Computed values

compound & system & theory & metastable transition level above valence band (0/-1) [eV] & metastable transition level below conduction band (0/-1) [eV] \\
\hline
zincblende cadmium(II) telluride & point defect $\mathrm{F_{Te}}$ & HSE06 & 0.98 & 0.53 \\